First-principles data

MnCoAs (space group Pnma) by r²SCAN → N(EF) 0.26 per eV per atom
Sr4NiZn3 (space group Pm), wavelength: 555, thickness: 200 by r²SCAN → minimum ħω_p over polarizations 2.34 eV, intermediate principal plasma energy normalized to the largest 0.63, optical reflectance for 555 nm light 62 %, Q_LSP (−ε′/ε″) at 555 nm 0.92, perceptual lightness L* 82.9, a* (redness/greenness) 1
Mg4Ag2In (space group R-3m) by r²SCAN (remark: metallic, and in good metals electrons carry most of the heat) → B/G ratio 2.77, longitudinal wave speed cL 3.94 km s⁻¹, transverse acoustic velocity 1.94 km s⁻¹, Debye velocity 2.18 km s⁻¹, Debye temperature θD 236 K, minimum lattice thermal conductivity 0.57 W m-1 K-1
GeS (space group Fddd) by r²SCAN → electron effective mass 0.35 m_0
Au6Al (space group R-3) by r²SCAN → calculated electronic band gap 0.00 eV
wurtzite AlN (space group P63mc), holes by r²SCAN with spin–orbit coupling → 300 K Seebeck coefficient when doped to 1e+18 carriers per cubic centimeter 553 uV/K, 300 K Seebeck coefficient when doped to 1e+19 carriers per cubic centimeter 356 uV/K, 300 K Seebeck coefficient when doped to 1e+20 carriers per cubic centimeter 171 uV/K, 300 K Seebeck coefficient when doped to 1e+21 carriers per cubic centimeter 55 uV/K
AgTa2F12 (space group P-1) by r²SCAN+rVV10 → energy above the convex hull 0.0 meV atom⁻¹, cohesive energy of the solid 5.10 eV atom⁻¹, density ρ 5.54 g/cm³, heat of formation with spin-orbit effects included -3.066 eV atom⁻¹
KSrVO4 (space group P2_12_12_1), temperature: 300 K by r²SCAN → κL ∥ a (within one 100 nm grain) 1.4 W m-1 K-1, κL ∥ b (within one 100 nm grain) 1.5 W m-1 K-1, lattice thermal conductivity κL of an individual 100 nm crystallite along the c axis 1.3 W m-1 K-1
3C-Ag(110) on top of tetragonal CuGaTe2(110) by r²SCAN+rVV10 → shortest nearest-neighbor distance across the interface 2.48 angstrom, interface dipole potential step ΔV -0.424 eV
SrMnPu2N4 (space group Cmcm) by r²SCAN → magnitude of the Mn quadrupole coupling constant 25.0 MHz, highest Mn NQR frequency 6.75 MHz
KInTe2 (space group I4/mcm), (100) facet, outermost layer Te, subsurface KIn, from the bulk band edges by r²SCAN+rVV10 → surface electron affinity 4.28 eV
tetragonal MgMn2O4 by r²SCAN+U shifted to the HSE06 gap → refractive index at 589 nm (E ⊥ c) 2.17, refractive index along the c axis at 589 nm 1.88
Ba3Ru2O9 (space group R-3c), (11-20) facet, outermost layer Ba3O2, subsurface O by r²SCAN → sphere-integrated magnetic moment of the topmost ruthenium atoms 0.87 μB
YCo9Si4 (space group I4/mcm), double counting: fixed, bands: r2scan, kelvin: 600 by r²SCAN+DMFT at 600 K with a fixed double counting → DMFT magnetic-ion character of the band-edge states (lesser of the two edge values, 0 if there is no gap or a broad band defines it) 0.00 %
K2BaNp2S7 (space group I4/mmm) by HSE → calculated electronic band gap 1.17 eV
MgZn2WO6 (space group R3) by r²SCAN shifted to the HSE06 gap → n∞ 2.12, high-frequency dielectric constant 4.50, index of refraction at 589 nm 2.19, Δn (long-wavelength limit) 0.033, optical birefringence at 589 nm 0.036, νd 23